AgCd2GaS4 (space group I-42m) (T/K = 300) was studied in DFT (r2SCAN), where its 50% quantile of the κ_L-weighted phonon frequency distribution equals 25 1/cm and its 90% quantile of the κ_L-weighted phonon frequency distribution equals 74 1/cm. Within r2SCAN+rVV10, Rb2Ba3Cu2Sb2S10 (space group C2/m) (T/K = 300) is found to have a 50% quantile of the κ_L-weighted phonon frequency distribution of 28 1/cm and a 90% quantile of the κ_L-weighted phonon frequency distribution of 80 1/cm. Within DFT (r2SCAN), HoAlO3 (space group Pnma) (T/K = 300) is found to have a 50% quantile of the κ_L-weighted phonon frequency distribution of 73 1/cm and a 90% quantile of the κ_L-weighted phonon frequency distribution of 302 1/cm. Within DFT (r2SCAN), BaGd2O4 (space group Pnma) (T/K = 300) is found to have a 50% quantile of the κ_L-weighted phonon frequency distribution of 54 1/cm and a 90% quantile of the κ_L-weighted phonon frequency distribution of 128 1/cm. Ba3SrBiO6 (space group R-3) (T/K = 300) was studied in DFT (r2SCAN), where its 50% quantile of the κ_L-weighted phonon frequency distribution equals 37 1/cm and its 90% quantile of the κ_L-weighted phonon frequency distribution equals 201 1/cm. Within DFT (r2SCAN), β-PbO2 (space group P42/mnm) (at 300 K) is found to have a 50% quantile of the κ_L-weighted phonon frequency distribution of 68 1/cm and a 90% quantile of the κ_L-weighted phonon frequency distribution of 178 1/cm. Within r2SCAN+rVV10, KGdTe4 (space group P4/nbm) (at 300 K) is found to have a 50% quantile of the κ_L-weighted phonon frequency distribution of 37 1/cm and a 90% quantile of the κ_L-weighted phonon frequency distribution of 82 1/cm. Within DFT (r2SCAN), titanite-type CaSi2O5 (T/K = 300) is found to have a 50% quantile of the κ_L-weighted phonon frequency distribution of 94 1/cm and a 90% quantile of the κ_L-weighted phonon frequency distribution of 318 1/cm.